Computed values

Task: estimate the Stillinger-Weber (force field) result for ZnHgCdSe3 (space group Cc).
Answer: volume of the unit cell 626.0 Å³, number of atoms in the cell 24 and volume per atom 26.08 Å³

Task: estimate the r2SCAN+D3(BJ)-ATM result for Au2Hf8SiGeC4 (space group Imm2).
Answer: cell volume V 508.9 Å³, number of formula units Z 2 and volume per atom 15.90 Å³